r²SCAN+DMFT at 600 K with a fixed double counting predicts that AlMo3V4 in R3m, No. 160 (double counting: fixed, bands: r2scan, kelvin: 600) has a magnetic-ion share of the DMFT DOS at the gap edge where that share is smaller (0 if gapless or if a wide band sets the gap) of 0.00 % and an electronic heat capacity coefficient by DMFT of 19.2 mJ/(mol K²).
PET-OMAD-S (machine-learned potential) gives Ca3SnSe4 in Cmmm a lowest zone-centre optic mode frequency (negative when imaginary) of 61.20 cm-1, a mean linear thermal expansivity at 300 K of 15.00 ×10⁻⁶ K⁻¹, a heat-capacity-weighted average of the mode Grüneisen parameters at 300 K of 1.484, a C_p at 300 K of 196.16 J/(mol K) and an entropy at 298.15 K of 308.32 J/(mol K).
PBEsol+DMFT predicts that TaNbW2 in Pmmm (+1.5% biaxial strain in the (001) plane) has a linear specific heat coefficient γ of 6.636 mJ/(mol K²).
DFT (r2SCAN) gives ScCo4B in P6/mmm an E_hull of 82 meV atom⁻¹, an atomisation energy per atom of 5.07 eV/atom, a total DOS at the Fermi energy of 0.93 per eV per atom, a bare Sommerfeld coefficient of 13.20 mJ/(mol K²) and a density of 6.95 g/cm³.
DFT (r2SCAN) predicts that the Ag9In4-based alloy with site fractions of 14/36 Cu on the Ag sublattice and 3/16 Ga on the In sublattice has a volume change relative to the constituent elements of -7.76 %, a heat of formation of -0.0379 eV/atom and an energy relative to competing phases of 0.026 eV/atom.
DFT (r2SCAN) gives terbium dihydride (TbH2) in Fm-3m, No. 225 an E_hull of 0.0 meV atom⁻¹, a total DOS at the Fermi energy of 0.22 per eV per atom, a bare Sommerfeld coefficient of 1.53 mJ/(mol K²) and a density of 7.49 g/cm³. Experiment gives it a density of 7.4 g/cm³ (fluorite).
PBEsol+DMFT predicts that AlZnTi2 in P4/mmm, No. 123 has a linear specific heat coefficient γ of 11.832 mJ/(mol K²).
DFT (PBEsol) predicts that chalcopyrite SnMgP2 has a mean linear thermal expansivity at 300 K of 3.247 ×10⁻⁶ K⁻¹, a heat-capacity-weighted average of the mode Grüneisen parameters at 300 K of 0.398, a C_p at 300 K of 88.92 J/(mol K) and an entropy at 298.15 K of 115.72 J/(mol K).